DFT results

We ran DFT-r2SCAN on CaBiO₃ (#146) and found that its vib. free energy (50 K) is 51 meV per atom, its vib. free energy (100 K) is 49 meV per atom, its vib. free energy (200 K) is 37 meV per atom, its vib. free energy (298 K) is 17 meV per atom, its vib. free energy (600 K) is -86 meV per atom and its vib. free energy (1000 K) is -279 meV per atom.
We ran DFT-r2SCAN on LaPtGe (#109) and found that its vib. free energy (50 K) is 20 meV per atom, its vib. free energy (100 K) is 13 meV per atom, its vib. free energy (200 K) is -16 meV per atom, its vib. free energy (298 K) is -56 meV per atom, its vib. free energy (600 K) is -222 meV per atom and its vib. free energy (1000 K) is -503 meV per atom.
We ran r²SCAN+U on YVO₃ (#15) and found that its vib. free energy (50 K) is 65 meV per atom, its vib. free energy (100 K) is 63 meV per atom, its vib. free energy (200 K) is 55 meV per atom, its vib. free energy (298 K) is 40 meV per atom, its vib. free energy (600 K) is -44 meV per atom and its vib. free energy (1000 K) is -211 meV per atom.
When MgHfO₃ (#161) is calculated with DFT-r2SCAN, the vib. free energy (50 K) is 68 meV per atom, the vib. free energy (100 K) is 67 meV per atom, the vib. free energy (200 K) is 60 meV per atom, the vib. free energy (298 K) is 45 meV per atom, the vib. free energy (600 K) is -36 meV per atom and the vib. free energy (1000 K) is -198 meV per atom.
When RhSi₂O(PO₄)₃ (#150) is calculated with DFT-r2SCAN, the vib. free energy (50 K) is 103 meV per atom, the vib. free energy (100 K) is 102 meV per atom, the vib. free energy (200 K) is 95 meV per atom, the vib. free energy (298 K) is 84 meV per atom, the vib. free energy (600 K) is 18 meV per atom and the vib. free energy (1000 K) is -119 meV per atom.
We ran r²SCAN+rVV10 on SnSiO₃ (#148) and found that its vib. free energy (50 K) is 85 meV per atom, its vib. free energy (100 K) is 83 meV per atom, its vib. free energy (200 K) is 76 meV per atom, its vib. free energy (298 K) is 63 meV per atom, its vib. free energy (600 K) is -9 meV per atom and its vib. free energy (1000 K) is -157 meV per atom.
We ran DFT-r2SCAN on Zn₅SeS₄ (#156) and found that its vib. free energy (50 K) is 37 meV per atom, its vib. free energy (100 K) is 33 meV per atom, its vib. free energy (200 K) is 16 meV per atom, its vib. free energy (298 K) is -11 meV per atom, its vib. free energy (600 K) is -136 meV per atom and its vib. free energy (1000 K) is -361 meV per atom.
When SrFe2O4 (P21/m) is calculated with r²SCAN+U, the vib. free energy (50 K) is 60 meV per atom, the vib. free energy (100 K) is 59 meV per atom, the vib. free energy (200 K) is 50 meV per atom, the vib. free energy (298 K) is 34 meV per atom, the vib. free energy (600 K) is -54 meV per atom and the vib. free energy (1000 K) is -227 meV per atom.
We ran DFT-r2SCAN on Ni₂Zn₃Si (#227) and found that its vib. free energy (50 K) is 35 meV per atom, its vib. free energy (100 K) is 32 meV per atom, its vib. free energy (200 K) is 15 meV per atom, its vib. free energy (298 K) is -13 meV per atom, its vib. free energy (600 K) is -140 meV per atom and its vib. free energy (1000 K) is -366 meV per atom.
We ran DFT-r2SCAN on Sr(NH2)2 (P21/c) and found that its vib. free energy (50 K) is 187 meV per atom, its vib. free energy (100 K) is 185 meV per atom, its vib. free energy (200 K) is 176 meV per atom, its vib. free energy (298 K) is 160 meV per atom, its vib. free energy (600 K) is 86 meV per atom and its vib. free energy (1000 K) is -56 meV per atom.
We ran r²SCAN+rVV10 on Pt₂VS₆ (#2) and found that its vib. free energy (50 K) is 45 meV per atom, its vib. free energy (100 K) is 42 meV per atom, its vib. free energy (200 K) is 29 meV per atom, its vib. free energy (298 K) is 7 meV per atom, its vib. free energy (600 K) is -103 meV per atom and its vib. free energy (1000 K) is -307 meV per atom.
We ran DFT-r2SCAN on Nd₃Sb₅O₁₂ (#217) and found that its vib. free energy (50 K) is 55 meV per atom, its vib. free energy (100 K) is 53 meV per atom, its vib. free energy (200 K) is 40 meV per atom, its vib. free energy (298 K) is 19 meV per atom, its vib. free energy (600 K) is -84 meV per atom and its vib. free energy (1000 K) is -278 meV per atom.
When Ba₂ZnS₃ (#62) is calculated with r²SCAN+rVV10, the vib. free energy (50 K) is 29 meV per atom, the vib. free energy (100 K) is 25 meV per atom, the vib. free energy (200 K) is 4 meV per atom, the vib. free energy (298 K) is -28 meV per atom, the vib. free energy (600 K) is -168 meV per atom and the vib. free energy (1000 K) is -414 meV per atom.
We ran DFT-r2SCAN on Zn₄SeS₃ (#215) and found that its vib. free energy (50 K) is 36 meV per atom, its vib. free energy (100 K) is 33 meV per atom, its vib. free energy (200 K) is 16 meV per atom, its vib. free energy (298 K) is -11 meV per atom, its vib. free energy (600 K) is -137 meV per atom and its vib. free energy (1000 K) is -362 meV per atom.
When TlYSe₂ (#166) is calculated with r²SCAN+rVV10, the vib. free energy (50 K) is 19 meV per atom, the vib. free energy (100 K) is 11 meV per atom, the vib. free energy (200 K) is -18 meV per atom, the vib. free energy (298 K) is -59 meV per atom, the vib. free energy (600 K) is -230 meV per atom and the vib. free energy (1000 K) is -516 meV per atom.
We ran DFT-r2SCAN on Li6GeBr8 (Fm-3m) and found that its vib. free energy (50 K) is 23 meV per atom, its vib. free energy (100 K) is 18 meV per atom, its vib. free energy (200 K) is -7 meV per atom, its vib. free energy (298 K) is -44 meV per atom, its vib. free energy (600 K) is -199 meV per atom and its vib. free energy (1000 K) is -464 meV per atom.
When Mg₃Mo₂Al₁₈ (#227) is calculated with DFT-r2SCAN, the vib. free energy (50 K) is 43 meV per atom, the vib. free energy (100 K) is 41 meV per atom, the vib. free energy (200 K) is 30 meV per atom, the vib. free energy (298 K) is 8 meV per atom, the vib. free energy (600 K) is -99 meV per atom and the vib. free energy (1000 K) is -300 meV per atom.
When YInTeSe (#160) is calculated with r²SCAN+rVV10, the vib. free energy (50 K) is 17 meV per atom, the vib. free energy (100 K) is 9 meV per atom, the vib. free energy (200 K) is -22 meV per atom, the vib. free energy (298 K) is -65 meV per atom, the vib. free energy (600 K) is -241 meV per atom and the vib. free energy (1000 K) is -533 meV per atom.
When Sc₂Ir (#227) is calculated with DFT-r2SCAN, the vib. free energy (50 K) is 29 meV per atom, the vib. free energy (100 K) is 24 meV per atom, the vib. free energy (200 K) is 4 meV per atom, the vib. free energy (298 K) is -28 meV per atom, the vib. free energy (600 K) is -168 meV per atom and the vib. free energy (1000 K) is -414 meV per atom.
We ran r²SCAN+rVV10 on NbOBr3 (P-421m) and found that its vib. free energy (50 K) is 35 meV per atom, its vib. free energy (100 K) is 29 meV per atom, its vib. free energy (200 K) is 7 meV per atom, its vib. free energy (298 K) is -26 meV per atom, its vib. free energy (600 K) is -169 meV per atom and its vib. free energy (1000 K) is -417 meV per atom.
We ran r²SCAN+rVV10 on Cu2As2Se5 (C2/m) and found that its vib. free energy (50 K) is 24 meV per atom, its vib. free energy (100 K) is 17 meV per atom, its vib. free energy (200 K) is -8 meV per atom, its vib. free energy (298 K) is -46 meV per atom, its vib. free energy (600 K) is -203 meV per atom and its vib. free energy (1000 K) is -471 meV per atom.
We ran DFT-r2SCAN on TiV2Se4 (C2/m) and found that its vib. free energy (50 K) is 32 meV per atom, its vib. free energy (100 K) is 28 meV per atom, its vib. free energy (200 K) is 11 meV per atom, its vib. free energy (298 K) is -18 meV per atom, its vib. free energy (600 K) is -148 meV per atom and its vib. free energy (1000 K) is -379 meV per atom.
We ran r²SCAN+rVV10 on Sc₂Te₅O₁₃ (#2) and found that its vib. free energy (50 K) is 63 meV per atom, its vib. free energy (100 K) is 62 meV per atom, its vib. free energy (200 K) is 51 meV per atom, its vib. free energy (298 K) is 33 meV per atom, its vib. free energy (600 K) is -60 meV per atom and its vib. free energy (1000 K) is -238 meV per atom.
When CsAuF₄ (#71) is calculated with DFT-r2SCAN, the vib. free energy (50 K) is 41 meV per atom, the vib. free energy (100 K) is 35 meV per atom, the vib. free energy (200 K) is 12 meV per atom, the vib. free energy (298 K) is -19 meV per atom, the vib. free energy (600 K) is -157 meV per atom and the vib. free energy (1000 K) is -398 meV per atom.